Calculated properties

Task: estimate the r²SCAN with HSE06 band edges result for a magnesium substitutional on gallium in ordered Ga0.75Al0.25P (P-43m) (growth conditions giving the lowest defect formation energy).
Answer: formation energy E_f of the defect with charge 0 for a Fermi level at the top of the valence band 1.57 eV and formation energy E_f of the defect with charge -1 for a Fermi level at the top of the valence band 1.65 eV

Q: What does DFT (r2SCAN) give for the ruthenium sulfide Ru3S8 (R-3)?
A: The unscreened Drude plasma frequency ħω_p is 1.92 eV, the minimum unscreened ħω_p over polarizations is 1.86 eV, the lowest plasmon energy ħω_pl is 23.09 eV, the solar absorptance of an opaque sample is 65 %, the visible light transmittance of a 10 nm film is 42 % and the spectral extent of optical hyperbolicity is 0.00 eV.